Calculated properties

According to DFT (LDA), PbH3Br (#36) has a unit cell volume (Z = 4) of 342.5 Å³ and a volume per atom of 17.12 Å³.
According to r2SCAN+rVV10, K2ZnTe2 (Ibam) has a cell volume of 694.4 Å³, a number of formula units Z of 4 and a volume per atom of 34.72 Å³.
According to DFT (r2SCAN), ZnHgI2 (#119) has a unit cell volume of 304.2 Å³ and a number of formula units Z of 2.
According to r2SCAN+rVV10, SnTlI3 (#148) has a unit cell volume (hexagonal axes, 30 atoms) of 1324 Å³.
At the DFT-PBEsol level, CuLi2NiO4 (#10) (remark: doubtful) shows a cell volume of 68.36 Å³ and a number of atoms in the cell of 8.
According to DFT (r2SCAN), ErRbO2 (#166) has a volume of the conventional unit cell (hexagonal axes, Z = 3) of 199.2 Å³.
According to hybrid DFT (HSE06), GaZrSc2 (#123) has a volume of the conventional unit cell (Z = 1) of 85.78 Å³ and a volume per atom of 21.45 Å³.
At the DFT-PBEsol level, ferroelectric TaLiO3 shows a volume of the conventional unit cell (hexagonal axes, 30 atoms) of 315.1 Å³.
At the DFT (r2SCAN) level, Al7Y12As (#140) shows a unit cell volume (Z = 4) of 2092 Å³.
At the r2SCAN+U level, Mn4SrO8 (#12) shows a unit cell volume of 362.4 Å³ and a number of formula units Z of 2.
According to PET-OMat-S (machine-learned potential), BaTeSe2 (#99) has a unit-cell volume of 130.2 Å³ and a number of atoms in the cell of 4.
At the DFT (LDA) level, antiperovskite InSc3N (#221) shows a conventional cell volume (5 atoms) of 83.37 Å³ and a volume per atom of 16.67 Å³.
At the r2SCAN+rVV10 level, C12H9CdN3O4 (#2) shows a volume of the conventional unit cell (Z = 2) of 564.9 Å³.
According to hybrid DFT (HSE06), Al4Mg3O9 (#2) has a volume of the unit cell of 597.8 Å³ and a number of formula units Z of 4.
According to DFT (r2SCAN), RbYSeO3Cl2 (#2) has a conventional cell volume of 387.2 Å³, a number of atoms in the cell of 16 and a volume per atom of 24.20 Å³.
According to r2SCAN+rVV10, VMn3LiN4 (#215) has a unit-cell volume (Z = 1) of 95.85 Å³ and a volume per atom of 10.65 Å³.
According to revTPSS, TaPt3 (P21/m) has a unit cell volume of 245.4 Å³ and a number of atoms in the cell of 16.
At the r2SCAN+U level, CuZn3Fe8O16 (P-4m2) shows a unit cell volume (28 atoms) of 300.7 Å³.
At the SevenNet-l3i5 (machine-learned potential) level, YSc2InN4 (Imma) shows a volume of the unit cell (32 atoms) of 409.4 Å³ and a volume per atom of 12.79 Å³.
According to DFT (r2SCAN), Sn3GaSc2 (#141) has a volume of the unit cell of 530.6 Å³ and a number of atoms in the cell of 24.
According to r2SCAN+U, NiCs2O4 (#62) has a conventional cell volume (28 atoms) of 580.2 Å³.
According to DFT-PBEsol, θ-Al2O3 (#12) has a cell volume V of 188.6 Å³, a number of formula units Z of 4 and a volume per atom of 9.431 Å³.
According to DFT (r2SCAN), ZnThGe (#194) has a unit cell volume (6 atoms) of 129.7 Å³ and a volume per atom of 21.61 Å³.
According to SevenNet-l3i5 (machine-learned potential), Sc2Ga2YN5 (I-4m2) has a unit cell volume (Z = 2) of 283.6 Å³.
According to PET-OMAD-S (machine-learned potential), fcc Cu has a cell volume V of 45.28 Å³, a number of atoms in the cell of 4 and a volume per atom of 11.32 Å³.
At the DFT-PBEsol level, Zn2BaSiGeO7 (#11) shows a volume of the unit cell (24 atoms) of 349.1 Å³.
According to PET-OMAD-S (machine-learned potential), Sr6CN2Se (#123) has a unit cell volume (10 atoms) of 245.2 Å³.
At the r2SCAN+rVV10 level, Ga15RuGe4Sb8Te4 (#8) shows a conventional cell volume (64 atoms) of 1733 Å³.
According to PET-OMat-S (machine-learned potential), VNb3Ta4 (#123) has a unit cell volume (Z = 1) of 141.5 Å³ and a volume per atom of 17.69 Å³.
According to DFT (LDA), rhombohedral Sb2Te3 (#166) has a conventional cell volume (hexagonal axes) of 463.4 Å³ and a number of atoms in the cell of 15.
At the r2SCAN+rVV10 level, RhLaAsO (#129) shows a unit cell volume (Z = 2) of 143.7 Å³.
According to DFT-PBEsol, hexagonal β-CuCNS has a volume of the unit cell (8 atoms) of 132.4 Å³ and a volume per atom of 16.55 Å³.